Calculated properties

Ag2HfO4Pb (space group P-6m2) by PET-OMat-S (machine-learned potential) -> unit cell volume (8 atoms) 137.0 Å³, volume per atom 17.12 Å³
Pb4S3SnTe2 (space group I4mm) by DFT (LDA) -> volume of the unit cell 558.4 Å³, number of atoms in the cell 20
CrSSe (space group Imma) by DFT-r2SCAN -> cell volume (Z = 8) 473.8 Å³, volume per atom 19.74 Å³
Ta3AlC2 (space group P63/mmc) by DFT-r2SCAN -> conventional cell volume 158.9 Å³, number of formula units Z 2
Cs2NiO5Rb2 (space group P-1) by r2SCAN+U -> unit-cell volume 451.4 Å³, number of formula units Z 2
CsIr2P2 (space group I4/mmm) by DFT-r2SCAN -> unit cell volume (Z = 2) 224.7 Å³
Al2Bi3Ga (space group Imm2) by DFT-r2SCAN -> unit cell volume 386.1 Å³, number of atoms in the cell 12
CGe3HfSi2Ta (space group Cm) by DFT-r2SCAN -> cell volume 293.9 Å³, number of formula units Z 2
BiCu4S8Sb3 (space group Pm) by PET-OMAD-S (machine-learned potential) -> cell volume V (Z = 1) 324.6 Å³, volume per atom 20.29 Å³
RbMnPuS3 (space group Cmcm) by r2SCAN+rVV10 -> unit-cell volume 635.0 Å³, number of formula units Z 4
KO3RbSn2 (space group P2_13) by r2SCAN+rVV10 -> unit-cell volume (28 atoms) 601.2 Å³, volume per atom 21.47 Å³
Pb2SSe (space group P3m1) by DFT-PBEsol -> volume of the unit cell 133.0 Å³, number of formula units Z 1